According to PBEsol, Ge2V (space group I4/mmm) has a cell volume V of 85.63 Å³ and a number of formula units Z of 2.

At the MACE-MPA-0+D3(BJ) (machine-learned potential) level, As5B6N (space group P31m) shows a cell volume V of 149.8 Å³, a number of formula units Z of 1 and a volume per atom of 12.48 Å³.

At the LAK level, GeSe2 (space group I-42d) shows a cell volume V (Z = 4) of 351.1 Å³.

At the r2SCAN+SOC level, MgO (space group P63mc) shows a cell volume V of 237.6 Å³ and a number of atoms in the cell of 20.

According to vdW-DF2, γ-Ag2O4W has a cell volume V of 903.3 Å³, a number of formula units Z of 8 and a volume per atom of 16.13 Å³.

According to r2SCAN+rVV10, S5Sn3 (space group P21/m) has a cell volume V of 1540 Å³ and a number of atoms in the cell of 64.

At the r2SCAN+rVV10 level, Ba3SnN (space group P63/mmc) shows a cell volume V of 336.6 Å³, a number of formula units Z of 2 and a volume per atom of 33.66 Å³.

According to r2SCAN+D3(BJ), Se8Sn3Zr (space group P2/m) has a cell volume V (12 atoms) of 316.6 Å³.